Simulation summary

CsCl-type TiFe
functional: r2SCAN, harmonic, at constant volume
molar heat capacity at constant volume at 298 K (harmonic, r²SCAN): 44.0 J/(mol K)
experiment: heat capacity = 46.75 J/(mol K) (298 K)

monoclinic Sr3LaAlNb4SiO14 (P21, #4)
functional: r2SCAN, harmonic, at constant volume
molar heat capacity at constant volume at 298 K (harmonic, r²SCAN): 446 J/(mol K)

hexagonal Zr2BeGeTe (P-6m2, #187), element: Ge
functional: r2SCAN+rVV10, harmonic, at constant volume
molar heat capacity at constant volume at 298 K (harmonic, r²SCAN): 108.5 J/(mol K)

monoclinic BaMg2Si2O7 (C2/c, #15)
functional: r2SCAN, harmonic, at constant volume
molar heat capacity at constant volume at 298 K (harmonic, r²SCAN): 204 J/(mol K)

MnCoB3 (Cmcm)
functional: r2SCAN, harmonic, at constant volume
molar heat capacity at constant volume at 298 K (harmonic, r²SCAN): 83.5 J/(mol K)

cubic ScHf3N4 (scandium hafnium nitride) (Pm-3m, #221), element: Sc
functional: r2SCAN, harmonic, at constant volume
molar heat capacity at constant volume at 298 K (harmonic, r²SCAN): 156.0 J/(mol K)

TaCo2B2 (I4/mmm)
functional: r2SCAN, harmonic, at constant volume
molar heat capacity at constant volume at 298 K (harmonic, r²SCAN): 95.0 J/(mol K)

ZnTi4N3 (P63/mmc)
functional: r2SCAN, harmonic, at constant volume
molar heat capacity at constant volume at 298 K (harmonic, r²SCAN): 153.6 J/(mol K)

orthorhombic TlCuTiS3 (thallium copper titanium sulfide) (Cmc21, #36)
functional: r2SCAN+rVV10, harmonic, at constant volume
molar heat capacity at constant volume at 298 K (harmonic, r²SCAN): 137.4 J/(mol K)

cubic Ti3Ga2N (titanium gallium nitride) (P4132, #213)
functional: r2SCAN, harmonic, at constant volume
molar heat capacity at constant volume at 298 K (harmonic, r²SCAN): 129.0 J/(mol K)

orthorhombic BaPd2In3 intermetallic (Cmcm, #63), element: In
functional: r2SCAN, harmonic, at constant volume
molar heat capacity at constant volume at 298 K (harmonic, r²SCAN): 145.8 J/(mol K)

Y5Hf3N8 (R-3m)
functional: r2SCAN, harmonic, at constant volume
molar heat capacity at constant volume at 298 K (harmonic, r²SCAN): 323 J/(mol K)

tetragonal BaMg2F6 (barium magnesium fluoride) (P4/mmm, #123)
functional: r2SCAN, harmonic, at constant volume
molar heat capacity at constant volume at 298 K (harmonic, r²SCAN): 191.7 J/(mol K)

tetragonal ordered CaTe0.75S0.25 (P4/mmm, #123), element: S
functional: r2SCAN+rVV10, harmonic, at constant volume
molar heat capacity at constant volume at 298 K (harmonic, r²SCAN): 47.8 J/(mol K)

Ni4Ga3Ge (R3)
functional: r2SCAN, harmonic, at constant volume
molar heat capacity at constant volume at 298 K (harmonic, r²SCAN): 186.4 J/(mol K)

monoclinic BiHg8Cd7O16 (bismuth mercury cadmium oxide) (C2/m, #12)
functional: r2SCAN, harmonic, at constant volume
molar heat capacity at constant volume at 298 K (harmonic, r²SCAN): 691 J/(mol K)